W₀.₇₉B₀.₂₁ glass / r2SCAN (remark: a learned potential made the glass; this method failed its lab check) / thermal conductivity at 600 K 10.2 W m⁻¹ K⁻¹
Mo₀.₇₄Si₀.₂₆ glass / r2SCAN (remark: a learned potential made the glass; this method failed its lab check) / thermal conductivity at 600 K 10.7 W m⁻¹ K⁻¹
amorphous Zr66Si34 / r2SCAN (remark: a learned potential made the glass; this method failed its lab check) / thermal conductivity at 600 K 7.98 W m⁻¹ K⁻¹
W₀.₅₂Zr₀.₄₈ glass / r2SCAN (remark: a learned potential made the glass; this method failed its lab check) / thermal conductivity at 100 K 2.04 W m⁻¹ K⁻¹ / thermal conductivity at 150 K 2.91 W m⁻¹ K⁻¹ / thermal conductivity at 200 K 3.75 W m⁻¹ K⁻¹ / thermal conductivity at 250 K 4.58 W m⁻¹ K⁻¹ / thermal conductivity at 400 K 7.09 W m⁻¹ K⁻¹ / thermal conductivity at 500 K 8.80 W m⁻¹ K⁻¹